cubic perovskite BiFeO3; HSE06 (remark: another spin order may be lower); total magnetic moment 5.0 μB/formula unit